Simulation summary

formula	space group	method	result
WMo6	C2/m	PBE	conventional cell volume 221.4 Å³; number of atoms in the cell 14
Zr5ZnSn3	Cmcm	r²SCAN	conventional cell volume (Z = 4) 780.1 Å³; volume per atom 21.67 Å³
CO2	C2	PET-OMat-S (machine-learned potential)	conventional cell volume 226.9 Å³; number of atoms in the cell 24
GeS2 (germanium disulfide)	P42/nmc	PBE+D3(BJ)	conventional cell volume (Z = 2) 131.1 Å³; volume per atom 21.86 Å³
GeSi15	Amm2	PBEsol	conventional cell volume 649.2 Å³; number of formula units Z 2; volume per atom 20.29 Å³
antifluorite lithium selenide	-	MACE-MPA-0 (machine-learned potential)	conventional cell volume 221.4 Å³; number of formula units Z 4
Be5STe4	Imm2	HSE12s	conventional cell volume 410.7 Å³; number of atoms in the cell 20; volume per atom 20.53 Å³
orthorhombic ruthenium ditelluride	-	r²SCAN	conventional cell volume (Z = 2) 138.8 Å³
IrCu7	P4/mmm	HSE06	conventional cell volume 97.83 Å³; number of formula units Z 1; volume per atom 12.23 Å³
Ba2V2O7 (barium pyrovanadate)	C2/m	r²SCAN+rVV10	conventional cell volume (Z = 2) 392.9 Å³; volume per atom 17.86 Å³
RbCd4VO7	P63mc	PBE+U	conventional cell volume (Z = 2) 401.7 Å³
Cs2LiBiI6	P4/mmm	PBE	conventional cell volume (Z = 1) 475.1 Å³